Simulation summary

Formula; Space group; Theory; Adhesion work on the Mg(0001) surface (r2SCAN meta-GGA) [J/m²]; Wetting ratio Wad/2γ with Mg(0001) (r²SCAN)
hexagonal intermetallic LaMgGa; P-62m; r2SCAN; 1.18; 0.969